According to WC, Ag2ZnGeS3Te in #8 has a formation energy of -0.28 eV per atom.
According to HSE06, AgZn2GaTe4 in #121 has an electronic permittivity of 8.01, a refractive index of 2.83, a birefringence of 0.003, a reflectance below the gap of 0.228 and an electronic polarisability of 38.9 Å³ per formula unit.
At the r²SCAN and r²SCAN+rVV10 level, vacancy-ordered double perovskite rubidium hexabromostannate in #225 (remark: has imaginary modes) shows a static dielectric constant of 6.8.
At the r2SCAN level, Sc8Al in #139 shows a volume of 23.8 Å³ per atom.